First-principles data

| Crystal | Symmetry | System | Method | Remark | Substitutional energy [eV] |
|---|---|---|---|---|---|
| BaMg2AgZn | I4mm | Au substituting for Ag, 1 in 9 | optB88-vdW | doubtful: it includes the strain energy of another functional's geometry | -1.04 |
| zinc-blende cadmium telluride | F-43m, No. 216 | Ni on the Cd site (Ni_Cd), 1 in 16 | r²SCAN | - | 1.72 |